Computed values

Task: estimate the HSE06 with spin-orbit coupling result for Cs₂PbGeBr₆ in P4mm.
Answer: α_R (VBM, HSE06) 0.11 eV Å, overall weight of one spin axis in the CB-edge spin texture with the HSE06 hybrid functional 50 %, E_g^dir − E_g (HSE06+SOC) 0.00 eV, HSE06-calculated overall uniaxial share of spin polarisation at the valence band edge 50 % and valley splitting at the valence band maximum (HSE06) 0.000 meV